Computed values

Within hybrid DFT (HSE06), the Al_Si–Ti_Si complex in β-Si3N4 is found to have a binding energy (positive if they attract) (Fermi level at the valence band's top) of -0.03 eV, a binding energy (positive if they attract) (Fermi level at mid-gap) of 0.02 eV, a binding energy (positive if they attract) (Fermi level at the conduction band's bottom) of -1.06 eV and a binding energy (positive if they attract) (between neutral defects) of -0.03 eV.
Within hybrid DFT (HSE06), the O_i–O_i complex in β-Ga2O3 (C2/m) is found to have a binding energy (positive if they attract) (O_i(+1) + O_i(+1) → O_i–O_i(+2)) of 0.01 eV, a binding energy (positive if they attract) (O_i(0) + O_i(0) → O_i–O_i(0)) of 0.25 eV and a binding energy (positive if they attract) (O_i(-2) + O_i(0) → O_i–O_i(-2)) of 1.05 eV.
The Ge_Al–Mg_Al complex in α-Al2O3 was studied in DFT (r2SCAN) (remark: some electrons of Ge_Al–Mg_Al(-4) may be the host's own; some electrons of Ge_Al(-3) may be the host's own), where its binding energy (positive if they attract) (Ge_Al(-3) + Mg_Al(-1) → Ge_Al–Mg_Al(-4)) equals -0.94 eV.
Within hybrid DFT (HSE06), the Mg_Hf–Ti_Hf complex in ferroelectric orthorhombic HfO2 is found to have a binding energy (positive if they attract) (Fermi level at mid-gap) of 0.25 eV.
The La_Zr–Sc_Zr complex in monoclinic ZrO2 was studied in hybrid DFT (HSE06) (remark: the host may rearrange around La_Zr–Sc_Zr(+1); a lower state of La_Zr–Sc_Zr(+1) may be missing; the host may rearrange around La_Zr(+2); the host may rearrange around Sc_Zr(+1)), where its binding energy (positive if they attract) (Fermi level at the host's own trapped hole's level) equals 1.46 eV.
Within hybrid DFT (HSE06), the Mg_Ga–S_As complex in GaAs is found to have a binding energy (positive if they attract) (Fermi level at the valence band's top) of 0.83 eV, a binding energy (positive if they attract) (Fermi level at mid-gap) of 0.83 eV, a binding energy (positive if they attract) (Fermi level at the conduction band's bottom) of 0.83 eV and a binding energy (positive if they attract) (between neutral defects) of 2.18 eV.
The C_N–V_Ga complex in GaN was studied in hybrid DFT (HSE06) (remark: C_N–v_Ga can rearrange into a lower defect), where its binding energy (positive if they attract) (Fermi level at the conduction band's bottom) equals -1.25 eV.
Within PBE0, the Mg_Si–N_O complex in alpha-quartz SiO2 (remark: Mg_Si–N_O can rearrange into a lower defect) is found to have a binding energy (positive if they attract) (Mg_Si(-1) + N_O(0) → Mg_Si–N_O(-1)) of 1.47 eV and a binding energy (positive if they attract) (Mg_Si(-2) + N_O(0) → Mg_Si–N_O(-2)) of -0.24 eV.